Computed values

Q: What does r2SCAN give for the Fe4Al3Ge(110) surface (P4/mmm)?
A: The work function is 4.5 eV.

Q: What does PBEsol give for the Ta2Au(100) surface (Fmmm) (9.1 Å thick layer)?
A: The work function is 4.2 eV.

Q: What does PBEsol give for the (110) surface of Ta4W (I4/m)?
A: The work function is 3.9 eV.

Q: What does r²SCAN+rVV10 give for the Cs5Ba4Nb4O16(010) surface (Cmmm)?
A: The work function is 2.2 eV.

Task: estimate the r2SCAN result for the VHf3NbC5(010) surface (Imm2) (9.0 Å thick layer).
Answer: work function 3.8 eV

Task: estimate the r2SCAN result for the Th3NiPt2(010) surface (Cmcm) (without spin polarization).
Answer: work function 2.8 eV

Q: What does HSE06 give for the Ba2SnGe(010) surface (Amm2) (10.3 Å thick layer)?
A: The work function is 2.8 eV.

Q: What does LDA give for a freestanding sheet of FeRhSe2 (P-4m2) (N = 2 layers)?
A: The work function is 4.3 eV.

Task: estimate the r2SCAN result for the A15 Mo3Ga(310) surface.
Answer: work function 4.4 eV

Task: estimate the r2SCAN result for the (211) surface of Sc5Ir4Ga (P4/m).
Answer: work function 4.0 eV

Q: What does r²SCAN+rVV10 give for the (311) surface of Sc3Ir5Si2 (P4/mbm)?
A: The work function is 4.4 eV.

Q: What does r2SCAN give for the Tb2Cu2In(201) surface (P4/mbm) (outermost layer Cu, subsurface Tb)?
A: The work function is 3.5 eV.

Task: estimate the r2SCAN result for the MoCr2MnAl2(100) surface (P4mm) (outermost layer MoCrAl, subsurface CrMnAl).
Answer: work function 3.9 eV

Q: What does r2SCAN give for the TaRuPd2(100) surface (P4/mmm) (outermost layer RuPd, subsurface TaPd)?
A: The work function is 4.5 eV.

Task: estimate the PBEsol result for the TiHf2NbC4(11-20) surface (R3m) (8.0 Å thick layer).
Answer: work function 3.7 eV

Task: estimate the r2SCAN result for the Mn7Pd9(101) surface (I4/mmm) (outermost layer 2 Mn, subsurface 2 Pd).
Answer: work function 4.1 eV

Task: estimate the r2SCAN result for the anti-rutile dititanium nitride(110) surface.
Answer: work function 3.6 eV

Task: estimate the r2SCAN result for the VCoP(100) surface (Pnma) (outermost layer V, subsurface Co).
Answer: work function 3.6 eV

Q: What does r2SCAN give for the Ag2AuGe2Si3P6(010) surface (Cm)?
A: The work function is 5.3 eV.

Task: estimate the r2SCAN result for the (010) surface of Sc4ZrN5 (Immm) (ending in Sc4ZrN5 over Sc4ZrN5).
Answer: work function 2.4 eV

Q: What does r2SCAN give for the (125) surface of Y2Zn3 (Immm)?
A: The work function is 3.4 eV.

Q: What does r2SCAN give for the Dy2Co7B3(10-11) surface (P6/mmm) (outermost layer CoB, subsurface 3 Co)?
A: The work function is 4.2 eV.

Q: What does HSE06 give for the (110) surface of LaPtAuGa2 (P4/nmm) (4.4 Å film)?
A: The work function is 3.3 eV.

Task: estimate the r2SCAN result for the FeCo6Al5(001) surface (Cmmm) (outermost layer 3 Co, subsurface FeAl2).
Answer: work function 4.3 eV

Task: estimate the r2SCAN result for the (110) surface of BaMg4Sn2 (P42/mnm) (ending in half a plane of Mg over Ba2Sn2).
Answer: work function 3.1 eV

Q: What does r2SCAN give for the (111) surface of NpOs2 (Fd-3m) (ending in half a plane of Np over 3 Os)?
A: The work function is 3.4 eV.

Q: What does r2SCAN give for the A-type diterbium trioxide(0001) surface (11.5 Å thick layer) (remark: doubtful: the cell isn't fully relaxed)?
A: The work function is 4.6 eV.
Measurements on Tb2O3 (Ia-3) find a work function of 2.1 eV (apparent (Richardson) work function, thermionic emission).

Task: estimate the r2SCAN result for the MnAl12(110) surface (Im-3) (outermost layer Al, subsurface 2 Al).
Answer: work function 4.6 eV

Task: estimate the r2SCAN result for the (10-11) surface of BaSn2 (P-3m1).
Answer: work function 3.4 eV

Task: estimate the r2SCAN result for the NbO-type molybdenum mononitride(110) surface.
Answer: work function 4.1 eV
Experiment gives MoN (phase not stated) a work function of 5.33 eV (capacitor top electrode material).

Task: estimate the r2SCAN result for the V6SiSb(111) surface (Pm-3) (outermost layer 3 V, subsurface Sb).
Answer: work function 3.8 eV

Task: estimate the SG4 result for the Sc3GeS2(11-20) surface (P-3m1) (7.4 Å thick layer).
Answer: work function 3.6 eV